formula  space group  functional  electrons per atom (filled shells, Pt 5d)  band centre from the Fermi level (filled shells, Pt 5d) [eV]  electrons per atom (filled shells, Zn 3d)  band centre from the Fermi level (filled shells, Zn 3d) [eV]
La<sub>2</sub>RhPt<sub>3</sub>Zn<sub>4</sub>  P-4m2  r2SCAN meta-GGA  9.2  -3.35  10  -7.31